Simulation summary

At the r2SCAN level, Ag₂AlSe₆Sr₂Y [Cm, monoclinic] shows a unit cell volume of 593.3 Å³ and a number of atoms in the cell of 24. At the HSE06 level, CdAs2O6 [P-31m] shows a volume of the unit cell of 99.63 Å³, a number of formula units Z of 1 and a volume per atom of 11.07 Å³. At the PBEsol level, HfS [I41md] shows a conventional cell volume (8 atoms) of 133.1 Å³. According to HSE06+D3, C₉H₆FNO₃Se [P-1, triclinic] has a unit cell volume (42 atoms) of 467.3 Å³.